Simulation summary

| Compound | Space group | Method | Result |
|---|---|---|---|
| NiPt₂Fe | P4/mmm | GGA-PBEsol | cell volume (Z = 1) 52.78 Å³ |
| full-Heusler MnRh₂Ge | - | r2SCAN+rVV10 | unit cell volume (Z = 4) 217.8 Å³; volume per atom 13.61 Å³ |
| Cu₄Li₂Pt | I4/mmm | r²SCAN | unit cell volume 189.5 Å³; number of atoms in the cell 14 |
| W₃TiSi₂ | C2/c | r²SCAN | conventional cell volume 348.7 Å³; number of formula units Z 4 |
| W₄Hf₇ScC₁₂ | Pm | r²SCAN | unit cell volume (Z = 1) 277.9 Å³; volume per atom 11.58 Å³ |
| Na₂KN | Fm3̄m | r²SCAN | cell volume V (16 atoms) 260.6 Å³ |
| Ba8Sn3GeP8 | P1 | r²SCAN | unit cell volume 631.1 Å³; number of formula units Z 1; volume per atom 31.56 Å³ |
| cubic MoBaO₃ | - | r²SCAN | unit cell volume 66.65 Å³; number of formula units Z 1; volume per atom 13.33 Å³ |
| Na2ZnSiO4 | Pc | r²SCAN | conventional cell volume 199.5 Å³; number of formula units Z 2 |
| Sn₂TiO₆ | P4̄2₁m | HSE06 | unit cell volume (Z = 4) 412.2 Å³ |
| Fe3TeO6 | R3 | PET-OMat-S (machine-learned potential) | unit cell volume (hexagonal axes) 353.2 Å³; number of atoms in the cell 30; volume per atom 11.77 Å³ |
| TiTaSn | I4/mmm | GGA-PBEsol | conventional cell volume (12 atoms) 228.1 Å³ |
| Al₄Au₃AgO₈ | Imm2 | r²SCAN | volume of the unit cell (32 atoms) 355.1 Å³ |
| Heusler AlHfPd₂ | Fm3̄m | PET-MAD (a learned potential that was trained on r2SCAN), at its own relaxed structure and not DFT's | unit cell volume (Z = 4) 259.8 Å³ |
| Sn₂GeSi₉ | P3m1 | AM05 | cell volume V (Z = 1) 268.8 Å³; volume per atom 22.40 Å³ |
| Bi₂O₃ | R3̄ | r²SCAN | unit-cell volume (hexagonal axes, Z = 9) 1433 Å³; volume per atom 31.85 Å³ |